Simulation summary

| Crystal | Space group | Method | Result |
|---|---|---|---|
| TaW2Mo3N6 | P3m1 | DFT (PBEsol) | volume of the conventional unit cell (Z = 1) 141.4 Å³; volume per atom 11.78 Å³ |
| trigonal Ge$_{2}$Ga$_{2}$Te$_{5}$ | P$\bar{3}$m1 | PET-OMat-S (machine-learned potential) | volume of the conventional unit cell 254.3 Å³; number of formula units Z 1; volume per atom 28.26 Å³ |
| tetragonal HfGeO$_{4}$ (hafnium germanate) | I$\bar{4}$m2 | DFT (PBEsol) | volume of the conventional unit cell (12 atoms) 147.7 Å³ |
| tetragonal Pb$_{2}$SeTe | I4$_{1}$/amd | rSCAN | volume of the conventional unit cell 517.5 Å³; number of formula units Z 4 |
| hexagonal GaNbZr | P6$_{3}$/mmc | DFT (r2SCAN) | volume of the conventional unit cell (Z = 2) 109.9 Å³ |
| K2HfP2 | Ibam | DFT (PBE) | volume of the conventional unit cell (Z = 4) 641.2 Å³ |
| FeRhSi2 | P4/mmm | DFT (PBEsol) | volume of the conventional unit cell 46.64 Å³; number of atoms in the cell 4; volume per atom 11.66 Å³ |
| orthorhombic KHg$_{2}$SO$_{3}$Cl$_{3}$ | Cmc2$_{1}$ | r2SCAN+rVV10 | volume of the conventional unit cell 843.6 Å³; number of atoms in the cell 40 |